Calculated properties

When tetragonal La<sub>3</sub>Se<sub>2</sub>S [I4/mmm, No. 139] is calculated with r²SCAN+rVV10, the shear modulus is 36.4 GPa, the elastic modulus is 94.7 GPa, the Poisson's ratio ν is 0.30, the density is 6.18 g/cc, the hydrostatic bulk modulus is 79.1 GPa and the universal anisotropic index is 3.3.